* Zr$_2$WIn (P4/mmm): DFT-r2SCAN Debye temperature from elastic constants 284.3 K
* Li$_{11}$O$_6$ (P6$_3$/mmc): DFT-r2SCAN formation energy per atom -1.88 eV per atom
* P42/nmc ZrO2(101) on P3221 CaIr2P2(10-10): r2SCAN+rVV10 separation work 1.13 J m⁻², shortest film–substrate distance 2.08 Å, interface dipole Δ 0.34 eV
* Al4PAsSb2 (Cm), (010) surface, 6.2 Å film: DFT-PBEsol conduction band minimum below the vacuum level 5.13 eV